crystal; space group; method; result
orthorhombic OsB2; Pmmn; DFT-HSE06; cell volume (Z = 2) 54.20 Å³
Cd4TeSe3; P-43m, no. 215; DFT-PBEsol; "cell volume 237.5 Å³; number of formula units Z 1"
NbOsSb; F-43m, no. 216; DFT-HSE06; "cell volume 234.4 Å³; number of formula units Z 4"
Sr3Hf2NbO9; P4/mmm, no. 123; DFT-r2SCAN; cell volume (Z = 1) 205.9 Å³
Sr3Al2Se6; I4/mmm, no. 139; TM; "cell volume (22 atoms) 583.4 Å³; volume per atom 26.52 Å³"
Ti6MoWFe4; I4/mmm, no. 139; PET-OMat-S (machine-learned potential); "cell volume 335.6 Å³; number of formula units Z 2"
SrH2PbO2BrCl; Cm, no. 8; DFT-PBEsol; cell volume (Z = 2) 290.1 Å³
Ni3Ga2Ge; P6/mmm; DFT-r2SCAN; "cell volume 83.22 Å³; number of formula units Z 1"
In2NP; R3m, no. 160; DFT-PBEsol; "cell volume (hexagonal axes) 241.6 Å³; number of formula units Z 3"
K2CuSb; Cmcm, no. 63; DFT-r2SCAN; "cell volume (16 atoms) 519.7 Å³; volume per atom 32.48 Å³"
LaNi4Pt; F-43m, no. 216; DFT-r2SCAN; "cell volume (24 atoms) 347.8 Å³; volume per atom 14.49 Å³"
monoclinic perovskite bismuth scandate; -; DFT-HSE06; cell volume (Z = 8) 552.0 Å³
titanium (Ti); I4/mmm, no. 139; GFN1-xTB (tight binding); "cell volume (2 atoms) 36.91 Å³; volume per atom 18.46 Å³"
zinc sulfide (ZnS); Pm-3m, no. 221; rSCAN; "cell volume 31.89 Å³; number of atoms in the cell 2; volume per atom 15.94 Å³"
cristobalite-like boron phosphate; -; r²SCAN+rVV10; "cell volume 123.4 Å³; number of atoms in the cell 12; volume per atom 10.28 Å³"
AsCuS2; P3m1, no. 156; DFT-PBE; "cell volume 74.41 Å³; number of atoms in the cell 4"
B2 TmZn; -; B3LYP; cell volume (Z = 1) 44.76 Å³
Ba2SrSnTe4; Amm2, no. 38; DFT-PBEsol; "cell volume (32 atoms) 1230 Å³; volume per atom 38.45 Å³"
Y3NiIn5; P-62m, no. 189; PET-OMat-S (machine-learned potential); "cell volume 214.9 Å³; number of atoms in the cell 9"
ordered Ga0.5Al0.5BN2; R3m, no. 160; PET-OMAD-S (machine-learned potential); "cell volume (hexagonal axes) 200.4 Å³; number of atoms in the cell 24"
Nb4Ir4Ga2BiSb; I-4, no. 82; DFT-HSE06; "cell volume 456.1 Å³; number of atoms in the cell 24"
Y3CTe; Cmcm; PET-MAD-S 1.6 (machine-learned potential); cell volume (20 atoms) 470.3 Å³
ordered Rb0.5K0.5Cl; R-3m, no. 166; DFT-HSE06; "cell volume (hexagonal axes) 412.4 Å³; number of atoms in the cell 12"
Y2ZrIn3; P4/mmm, no. 123; DFT-r2SCAN; cell volume (6 atoms) 147.8 Å³